monoclinic CuF2 by derived from harmonic phonons (r2SCAN, with PBEsol's Born charges) -> harmonic vibrational heat capacity per unit volume at 298 K calculated with r2SCAN 3.07 MJ/(m³·K)
Ca2(HF)2(AsF6)(HF2)2F (space group P4322) by r2SCAN -> harmonic vibrational heat capacity per unit volume at 298 K calculated with r2SCAN 2.54 MJ/(m³·K)